| formula | space group | functional | remark | pressure coefficient of the highest-frequency mode [cm-1/GPa] | mode Grüneisen parameter γ(ω_max) | minimum mode Grüneisen parameter for frequencies at or above 50 cm-1 | K [GPa] |
|---|---|---|---|---|---|---|---|
| IrOTi3 | I4/mcm | r2SCAN meta-GGA | In frozen waves, with the same functional and other k-points, the mode nearest to the one at 3 cm⁻¹ lies at 26i, so that frequency is doubtful | 6.6 | 2.40 | 0.61 | 208 |
| Cu4Si4Zr3 | Immm | r2SCAN meta-GGA | - | 4.4 | 1.72 | 1.3 | 156 |
| CaCuS2SeY | Cmcm | r2SCAN meta-GGA | - | 3.0 | 0.55 | -1.3 | 53 |
| ZrCuSiAs-type AsLaMnO | P4/nmm | r2SCAN meta-GGA | - | 3.8 | 0.63 | 0.5 | 72 |